VF5 (P212121) was studied in r²SCAN + spin-orbit coupling, where its spin splitting ΔEVB equals 10 meV and its spin-splitting energy ΔE (CB) equals 1 meV.
Within r²SCAN with HSE06 band edges, O-site N (N_{O}) in brannerite-type MgV2O6 (Wyckoff position 4i (0.31, 0, 0.44)) is found to have a PL band width W(300 K) for electron capture by the 0 state of 0.60 eV.
famatinite-type In0.25Ga0.75P (I-42m) was studied in HSE06+D3, where its volume per atom equals 20.9 Å3/atom.
Within r2SCAN meta-GGA, Sr5In2N4 (Cmce) is found to have a n(In 5s) per atom summed over filled states of 1.1, a centre of gravity of the occupied In 5s states with respect to the Fermi energy of -5.51 eV, a n(In 5p) per atom summed over filled states of 1.7, a centre of gravity of the occupied In 5p states with respect to the Fermi energy of -2.41 eV, a n(N 2p) per atom summed over filled states of 4.6 and a centre of gravity of the occupied N 2p states with respect to the Fermi energy of -1.86 eV.